{"formula": "Ga2C", "sg": "P6_3/mmc, no. 194", "xc": "PET-MAD-S 1.6 (machine-learned potential)", "lowest optical-branch frequency at the BZ center (negative for an imaginary mode) [cm⁻¹]": 68.01}
{"formula": "Mg2Cd3SeTe4", "sg": "I-4m2, no. 119", "xc": "GGA-PBEsol", "lowest optical-branch frequency at the BZ center (negative for an imaginary mode) [cm⁻¹]": 29.88}